Ga4GeSb2Se in I-4
functional: r2SCAN+rVV10
elastic shear modulus: 35 GPa
elastic modulus: 88 GPa

trigonal sodium vanadium cobalt antimonide NaV₂Co₂Sb₃ in P3m1, No. 156
functional: r2SCAN
net spin moment: 0.00 Bohr magnetons per atom